First-principles data

Crystal; Symmetry; Functional; Electronic part of the specific heat [J/(mol K)]
VTe2 (vanadium telluride); C2/m, no. 12; r²SCAN+rVV10; 0.9
Ca5Ga3; I4/mcm; r2SCAN; 4.0
ε-SnCu3; Pmmn, no. 59; r2SCAN; 0.8
In3Te4 (indium telluride); R-3m, no. 166; r²SCAN+rVV10; 0.7